Simulation summary

[r2SCAN meta-GGA] Ba4Au3Bi in I4/mmm: interband ε2 at 3 eV = 5.4, interband ε2 at 5 eV = 4.3
[r²SCAN+rVV10 shifted to the HSE06 gap] PuB2O6 in C2: refractive index n (λ → ∞) = 1.79, ε_inf = 3.20, n at 589 nm = 1.82, birefringence Δn at long wavelengths = 0.168, birefringence at 589 nm = 0.167, constringence = 30